Computed values

r2SCAN+U gives GdAlWO6 (space group Pna21) a unit cell volume of 403.6 Å³, a number of formula units Z of 4 and a volume per atom of 11.21 Å³.

r2SCAN+U predicts that ilmenite MgTiO3 has a unit cell volume (hexagonal axes, 30 atoms) of 307.8 Å³.

MACE-MPA-0 (machine-learned potential) gives Ta3Sb4 (space group I4/mmm, tetragonal) a unit cell volume (Z = 2) of 294.0 Å³.

PBEsol predicts that Sc2CS (space group R-3m, rhombohedral) has a unit cell volume (hexagonal axes, Z = 3) of 177.0 Å³ and a volume per atom of 14.75 Å³.

r²SCAN predicts that Pd4Te (space group P-421c, tetragonal) has a unit cell volume of 171.7 Å³ and a number of formula units Z of 2.

MACE-MPA-0 (machine-learned potential) predicts that MgCdZnO3 (space group P3m1, trigonal) has a unit cell volume of 82.65 Å³, a number of atoms in the cell of 6 and a volume per atom of 13.78 Å³.

r2SCAN+U predicts that Cs2MnBrCl4 (space group P4/mmm, tetragonal) has a unit cell volume of 286.1 Å³ and a number of atoms in the cell of 8.

EAM (force field) predicts that TiCoPtAl (space group Pmma, orthorhombic) has a unit cell volume (8 atoms) of 117.4 Å³.